Computed values

r²SCAN + SOC predicts that conduction electrons in SnAg2Te3 (space group Cmc2_1, No. 36) (remark: The undoped crystal's own electrons and holes change the coefficient by 10 μV/K or more up to 10¹⁹ per cm³ at 600 K and up to 10²⁰ at 900 K, and the second set's often at heavier doping and lower temperature too. Those values hang on the gap, and on giving electrons and holes the same relaxation time. r2SCAN usually makes a gap too narrow. HSE06 gives these bands a gap of 0.38 eV) has a peak relaxation-time-normalized power factor at room temperature of 8.0 ×10¹⁰ W/(m K² s), a peak relaxation-time-normalized power factor at 600 K of 19 ×10¹⁰ W/(m K² s) and a peak relaxation-time-normalized power factor at 900 K of 24 ×10¹⁰ W/(m K² s). GGA-PBEsol gives Ru2Ge (space group P-62m, No. 189) a density of states within about 0.2 eV of the Fermi energy of 0.885 states/eV per atom, an isotropic shear modulus μ (Hill approximation) of 85.79 GPa, a polycrystalline Young's modulus (Hill) of 230.9 GPa, an elastic constant C11 of 354.6 GPa, an elastic constant C12 of 242.6 GPa and an elastic constant C13 of 173.5 GPa. r²SCAN+U+rVV10 predicts that WTlCsBr6 (space group P-31c, No. 163) has an electric field gradient Vzz at Cs of 2.51 ×10²¹ V/m², an asymmetry parameter of the electric field gradient at Cs of 0.00, a magnitude of CQ(Cs) of 0.208 MHz, a highest ν_NQR(Cs) of 0.045 MHz, an electric field gradient Vzz at Tl of 7.68 ×10²¹ V/m² and an asymmetry parameter of the electric field gradient at Tl of 0.00. r²SCAN predicts that Os2BiO6 (space group C2/c, No. 15) has a mean Bader charge on bismuth atoms of 1.99 e, a mean Bader charge on osmium atoms of 2.16 e and a mean Bader charge on oxygen atoms of -1.05 e.